1. Zn2SiO4 (space group R-3): GW (G₀W₀@r²SCAN) theoretical minimum vertical gap between the valence and conduction bands 5.94 eV, Z factor at the valence band edge 0.79, QP renormalization factor Z_CBM 0.86, theoretical energy gap including spin-orbit interaction 5.94 eV, theoretical minimum vertical band gap in the presence of SOC 5.94 eV [experiment: band gap = 5.4 eV (willemite)]
2. Ca2CrAsO6 (space group P21/m): HSE06 theoretical minimum vertical gap between the valence and conduction bands 3.23 eV
3. FeSn3Se (space group Pm-3m): HSE06 theoretical minimum vertical gap between the valence and conduction bands 1.37 eV, theoretical energy gap including spin-orbit interaction 0.81 eV, theoretical minimum vertical band gap in the presence of SOC 1.39 eV
4. Rb2Nb6VCl18 (space group R-3): HSE06 theoretical minimum vertical gap between the valence and conduction bands 1.56 eV
5. Na3BN2 (space group P21/c): HSE06 theoretical minimum vertical gap between the valence and conduction bands 3.09 eV
6. CuMg5O6 (space group C2/m): r²SCAN+U theoretical minimum vertical gap between the valence and conduction bands 1.61 eV
7. ZnAlON (space group Pca21): r2SCAN theoretical minimum vertical gap between the valence and conduction bands 2.74 eV
8. Ba2TmCu3O6 (space group P4/mmm): HSE06 (remark: 4f levels left out) theoretical minimum vertical gap between the valence and conduction bands 3.10 eV